Calculated properties

## Zn/3C-SiC (110) metal-semiconductor junction
r2SCAN with HSE06 band edges results
remark: this method failed its lab check
φBn: 0.78 eV
φBp: 1.44 eV

## cubic FeNi₃ (100) on tetragonal Ba₂ZrS₄ (001)
r2SCAN+rVV10 with HSE06 band edges results
remark: this method failed a lab check: a barrier's change between two metals on one substrate
φBn: -1.11 eV
φBp: 2.47 eV

## Fm-3m Ag(110) on R-3m RbLuSe2(0001), fit 2
r2SCAN+rVV10 with HSE06 band edges results
remark: this method failed a lab check: a barrier's change between two metals on one substrate
φBn: 2.65 eV
φBp: 0.00465 eV

## V₂AlC/CdS (0001) metal-semiconductor junction
r2SCAN with HSE06 band edges results
remark: this method failed its lab check
φBn: -0.11 eV
φBp: 2.27 eV